Computed values

Formula  Symmetry  measured  Functional  Result
Al2 Co1 Fe2 Rh1 Ti2  P-4m2, tetragonal  -  r2SCAN  E above hull 8 meV/atom; cohesive energy per atom 5.10 eV/atom; crystal density 7.03 g/cm³
Ca1 Co1 H6 Li1  F-43m, cubic  -  r2SCAN  E above hull 0.0 meV/atom; cohesive energy per atom 2.98 eV/atom; crystal density 2.42 g/cm³
CuNpCl6  C2/m  -  r2SCAN+U+rVV10  E above hull 33 meV/atom; crystal density 4.15 g/cm³; formation energy per atom including spin-orbit coupling -1.557 eV/atom
SrMg2(AsO4)2  P-1  -  r2SCAN  E above hull 0.0 meV/atom; cohesive energy per atom 4.92 eV/atom; crystal density 4.12 g/cm³
As2 Ca1 In2  P6_3/mmc, hexagonal  -  r2SCAN+rVV10  E above hull 0.0 meV/atom; cohesive energy per atom 3.50 eV/atom; crystal density 5.27 g/cm³
Hg2 I6 Rb2 U1  C2/m, monoclinic  -  r2SCAN+rVV10  E above hull 114 meV/atom; cohesive energy per atom 2.67 eV/atom; crystal density 5.27 g/cm³; formation energy per atom including spin-orbit coupling -1.017 eV/atom
La2 O6 Sn1 Sr1  R3, rhombohedral  -  r2SCAN  E above hull 75 meV/atom; cohesive energy per atom 6.00 eV/atom; crystal density 6.13 g/cm³; formation energy per atom including spin-orbit coupling -3.005 eV/atom
Ca1 S8 Sr1 Y4  R3m, rhombohedral  -  r2SCAN+rVV10  E above hull 136 meV/atom; cohesive energy per atom 5.62 eV/atom; crystal density 3.21 g/cm³
Hf1 Li2 O3  C2/c, monoclinic  formation enthalpy = -1774 kJ/mol (monoclinic, 298 K); Hf1 Li2 O3 (Cc): density = 6.54 g/cm³ (directly measured, not X-ray density)  r2SCAN  E above hull 0.0 meV/atom; cohesive energy per atom 6.01 eV/atom; crystal density 6.70 g/cm³; formation energy per atom including spin-orbit coupling -3.005 eV/atom
Ba1 F4 Pb1  P4/mmm, tetragonal  -  r2SCAN  E above hull 7 meV/atom; cohesive energy per atom 4.76 eV/atom; crystal density 6.29 g/cm³; formation energy per atom including spin-orbit coupling -3.298 eV/atom
Gd1 N1 O4  Aem2, orthorhombic  -  r2SCAN+rVV10  E above hull 0.0 meV/atom; cohesive energy per atom 5.24 eV/atom; crystal density 5.31 g/cm³
Np2 O6 U1  Immm, orthorhombic  -  r2SCAN+U  E above hull 3 meV/atom; crystal density 11.04 g/cm³
NaTlPuCl6  P-31c  -  r2SCAN+rVV10  E above hull 21 meV/atom; cohesive energy per atom 3.61 eV/atom; crystal density 4.09 g/cm³; formation energy per atom including spin-orbit coupling -1.931 eV/atom
C14H18HgI2N2  P-1  -  r2SCAN+rVV10  E above hull 145 meV/atom; cohesive energy per atom 4.51 eV/atom; crystal density 2.57 g/cm³; formation energy per atom including spin-orbit coupling -0.103 eV/atom
Ac2 Ag1 F8 Rb1  Pmmm, orthorhombic  -  r2SCAN  E above hull 67 meV/atom; cohesive energy per atom 5.15 eV/atom; crystal density 6.06 g/cm³; formation energy per atom including spin-orbit coupling -3.667 eV/atom
C10H8CdN6S2  Cmce, orthorhombic  -  r2SCAN+rVV10  E above hull 245 meV/atom; cohesive energy per atom 4.87 eV/atom; crystal density 2.01 g/cm³
Cl6 Rb4 Sr1  R-3c, rhombohedral  -  r2SCAN+rVV10  E above hull 18 meV/atom; cohesive energy per atom 3.64 eV/atom; crystal density 2.94 g/cm³
CuAu-ordered Ga0.5Al0.5As  -  -  r2SCAN  E above hull 4 meV/atom; cohesive energy per atom 3.58 eV/atom; crystal density 4.48 g/cm³
CaSnV2O8  C2/m  -  r2SCAN  E above hull 2 meV/atom; cohesive energy per atom 5.70 eV/atom; crystal density 3.81 g/cm³; formation energy per atom including spin-orbit coupling -2.576 eV/atom
Cr3 F19 Sr5  P1, triclinic  -  r2SCAN+U  E above hull 41 meV/atom; crystal density 4.15 g/cm³
Ag1 As1 K2  Cmcm, orthorhombic  -  r2SCAN+rVV10  E above hull 0.0 meV/atom; cohesive energy per atom 2.51 eV/atom; crystal density 3.74 g/cm³
Na2 O6 Pb1 Sr3  C2/m, monoclinic  -  r2SCAN  E above hull 56 meV/atom; cohesive energy per atom 4.46 eV/atom; crystal density 5.62 g/cm³; formation energy per atom including spin-orbit coupling -2.159 eV/atom
Ca1 F5 V1  C2/c, monoclinic  -  r2SCAN+U  E above hull 0.0 meV/atom; crystal density 3.04 g/cm³
(NH4)2PtI6  Fm-3m  density = 4.61 g/cm³ (298 K)  r2SCAN+rVV10  E above hull 0.0 meV/atom; cohesive energy per atom 2.94 eV/atom; crystal density 4.81 g/cm³; formation energy per atom including spin-orbit coupling -0.397 eV/atom